compound  space group  system  method  theoretical electronic band gap [eV]  experiment
BaAg2AuZn  Imm2  -  DFT (r2SCAN)  0.0  -
cinnabar (HgS)  P3221  +0.75% shear strain between [0001] and [1-100]  HSE06+D3  2.6  unstrained HgS (red HgS, P3121): band gap = 2.1 eV